DFT results

orthorhombic Y5Co2In4 (No. 55) was studied in r2SCAN, where its E_f equals -0.47 eV/atom.

Within r²SCAN+rVV10, monolayer MoSe2 contacted by TaN(100) is found to have an interfacial spacing of 2.79 Å, a work function Φ of the contact of 3.14 eV and a vacuum level (VL) shift due to the added sheet of 1.17 eV.

Within r²SCAN+U, perovskite FeTiO3 is found to have a Weiss constant θ of -95 K. In experiments on FeTiO3 (ilmenite, R-3), the Curie-Weiss temperature is 17 K.

Ca10(O2)(PO4)6 (P-3) was studied in r²SCAN with spin–orbit coupling, where its r2SCAN band gap with spin-orbit coupling equals 3.61 eV.